Formula & Space group & Case & Method & Remark & Result \\
\hline
CaGe2O5 & P-1 & Ge on Ca's site & r2SCAN with HSE06 band edges & further charges may be stable & zero-phonon transition energy for electron capture by the q = +2 defect 2.52 eV; reorganisation energy λ for electron capture by a centre of charge +2 1.60 eV; mean phonon energy of the q → q − 1 electron-capture transition with q = +2 47 meV; S (Huang–Rhys, lower bound) for e⁻ capture at q = +2 33.7; classical NMP barrier (e⁻ capture, initial charge state +2) 0.13 eV; emission peak energy for radiative electron capture in charge state +2 0.92 eV \\
glassy indium zinc silicon oxide (In0.62Zn0.25Si0.13O1.44) & - & - & r2SCAN+rVV10 & a learned potential made the glass & Cahill-Pohl lower limit to the thermal conductivity at 300 K 0.90 W/m-K; high-temperature amorphous limit of thermal conductivity (Cahill–Pohl) 1.0 W/m-K; longitudinal sound velocity v_l 4.95 km s⁻¹; transverse sound velocity v_t 2.53 km s⁻¹ \\
La3Mg2Pd3In & Amm2 & - & r2SCAN meta-GGA & - & imaginary part of the dielectric constant due to interband transitions at 3 eV 9.6; imaginary part of the dielectric constant due to interband transitions at 5 eV 6.1 \\
Ta3 Te2 & I4/mmm & - & r2SCAN+D4 & - & magnetization M 0.00 μB per atom \\
CuFeO2 & Amm2 & - & r2SCAN+U, by a search for non-collinear orders & - & net magnetic moment (non-collinear calculation) 0.00 μB per formula unit \\
Ge1 Te2 & I-42d & (100) surface plane, outermost layer a half layer of Te, subsurface Ge, from the bulk band edges & HSE06 hybrid DFT & - & surface EA 4.12 eV \\
P1 Si1 W2 & P4mm & - & r2SCAN meta-GGA & - & unscreened Drude plasma energy 5.11 eV; lowest bare plasma energy over all polarisations 5.00 eV; lowest plasmon energy 23.64 eV; absorptance averaged over the solar spectrum in the opaque limit 48 %; daylight transmission at 10 nm thickness 21 %; width of the hyperbolic region 0.00 eV \\
Al1 Sc1 Te2 & P-3m1 & periodic 4/4 multilayer & PET-OMat-S (machine-learned potential) & - & volume 26.1 Å3/atom \\
Al1 Cu1 Zr1 & Imma & uniaxial strain ε = -1.5% along [010] & PET-OMAD-S (machine-learned potential) & - & strain energy per atom 2.040 meV per atom; uniaxial stress (tension positive) -2.744 GPa \\
MgGeF6 & R-3 & electrons & r2SCAN + spin-orbit coupling & - & maximum power factor per unit relaxation time (PF/τ) at 300 K 3.3 ×10¹⁰ W/(m K² s); maximum power factor per unit relaxation time (PF/τ) at 600 K 9.2 ×10¹⁰ W/(m K² s); maximum power factor per unit relaxation time (PF/τ) at 900 K 16 ×10¹⁰ W/(m K² s) \\
Au3 Ga5 Y2 & P-4m2 & - & r2SCAN meta-GGA & - & number of 4d electrons per yttrium atom in filled states 2.0; band center ε_4d − E_F of occupied Y states -2.47 eV; number of 5d electrons per gold atom in filled states 9.5; band center ε_5d − E_F of occupied Au states -5.49 eV; number of 4s electrons per gallium atom in filled states 1.1; band center ε_4s − E_F of occupied Ga states -6.97 eV \\
Pt2 Rh1 W2 & C2/m & - & r2SCAN meta-GGA & - & imaginary part of the dielectric constant due to interband transitions at 0.5 eV 93; imaginary part of the dielectric constant due to interband transitions at 0.75 eV 76; imaginary part of the dielectric constant due to interband transitions at 1 eV 63; imaginary part of the dielectric constant due to interband transitions at 1.25 eV 41; imaginary part of the dielectric constant due to interband transitions at 1.5 eV 36; imaginary part of the dielectric constant due to interband transitions at 2 eV 27 \\
luzonite-type In0.25Ga0.75As & - & - & r2SCAN+rVV10 & - & energy above hull (E_hull) 20 meV per atom; cohesion energy 3.40 eV/atom; ρ_calc 5.43 g/cm3 \\
F5 Ga1 Mg1 & P212121 & - & r2SCAN meta-GGA & - & shear modulus 38.3 GPa; Young modulus 98.0 GPa; Poisson's ratio (μ) 0.28; ρ_calc 4.01 g/cm3; bulk modulus 73.6 GPa; A^U 1.6 \\
Al2 Ge2 O7 & C2/m & - & SevenNet-0 (machine-learned potential) & without LO-TO splitting & ω_max(Γ) 1070 cm^-1 \\
Rb2PtRh2S4 & Fmmm & - & r2SCAN meta-GGA & - & nearest-neighbour Rh–S distance 2.34 angstrom; nearest-neighbour Pt–S distance 2.35 angstrom; nearest-neighbour Rb–S distance 3.53 angstrom \\
ordered AlP0.5As0.25Sb0.25 & Pmm2 & - & PET-MAD-S 1.6 (machine-learned potential) & - & wavenumber of the lowest-lying optical phonon at the Brillouin zone centre (negative if imaginary) 74.02 cm^-1 \\
Cu2 Pt3 Rh2 & R3m & at 16 GPa & r2SCAN meta-GGA & - & volume 13.2 Å3/atom \\
tetragonal Ag2BaGeS4(001)/orthorhombic Ca2Sn(100) stack & - & - & r2SCAN+rVV10 & - & work of separation 1.08 J/m²; shortest interfacial contact distance 2.55 angstrom; interface dipole Δ 1.16 eV \\
B2 Fe1 Nb2 & Cmmm & - & r2SCAN meta-GGA & - & EFG tensor eigenvalue V_zz for B -0.13 ×10²¹ V/m²; EFG asymmetry (B) 0.25; unsigned quadrupole coupling constant (QCC) of B 0.126 MHz; highest-frequency B NQR line 0.064 MHz \\
Fe3 Ru1 Ta2 & P63/mmc & (10-10) surface plane, film thickness 12.4 Å & HSE12 & - & magnetization M 1.52 μB per atom \\
Ag3 Rb1 Te2 & C2/m & - & r2SCAN+rVV10 & - & ρ_calc 6.55 g/cm3; energy relative to competing phases -19 meV per atom; cohesion energy 3.01 eV/atom \\
Fe1 Na4 O6 Sb1 & C2 & - & r2SCAN+U & - & energy above hull (E_hull) 0.0 meV per atom; ρ_calc 4.43 g/cm3; energy of formation including the spin-orbit interaction -1.881 eV/atom \\
C3 Nb3 Pd4 & P3 & - & r2SCAN meta-GGA & - & volume 12.9 Å3/atom \\
Pb1 Sn3 Te4 & Pm-3m & - & r2SCAN + spin-orbit coupling & The undoped crystal's own electrons and holes change the coefficient by 10 μV/K or more up to 10¹⁹ per cm³ at 300 K, up to 10¹⁹ at 600 K and up to 10²⁰ at 900 K, and the second set's often at heavier doping and lower temperature too. Those values hang on the overlap, and on giving electrons and holes the same relaxation time. r2SCAN can close a real gap. HSE06 gives these bands no gap & intrinsic thermopower at 600 K with a scattering rate proportional to the density of states 27 uV/K; intrinsic thermopower at 900 K with a scattering rate proportional to the density of states 27 uV/K \\
Mo4 Si1 & Cmmm & - & r2SCAN meta-GGA & - & E_f -0.14 eV/atom \\
Ca1 Cu3 S3 & R-3 & - & r2SCAN meta-GGA & - & unsigned quadrupole coupling constant (QCC) of Cu 7.06 MHz; highest-frequency Cu NQR line 3.60 MHz; EFG tensor eigenvalue V_zz for S -1.68 ×10²¹ V/m²; EFG asymmetry (S) 0.38; unsigned quadrupole coupling constant (QCC) of S 2.82 MHz; highest-frequency S NQR line 1.44 MHz \\
Sc3SnO & P4/mbm & - & r2SCAN meta-GGA & - & shear modulus 51 GPa; Young modulus 132 GPa \\
Hf1 O6 Sr1 Te1 & P312 & (0001) surface plane & r2SCAN meta-GGA & - & surface ionization potential (IP) 5.18 eV \\
Ag2 F8 Zn3 & C2/m & interstitial H & DD-RSH-CAM & - & (+1/-1) transition level above the valence band 5.64 eV; (+1/-1) transition level below the conduction band 1.37 eV \\
half-Heusler CaAuBi & - & - & r2SCAN+rVV10 & - & real part of the dielectric constant at a wavelength of 633 nm 10; imaginary part of the dielectric constant at a wavelength of 633 nm 19 \\
Cu1 Pd1 Si2 & P4/mmm & - & HSE06 hybrid DFT & - & average DOS within approximately ±0.2 eV of the Fermi level 0.317 states/eV per atom \\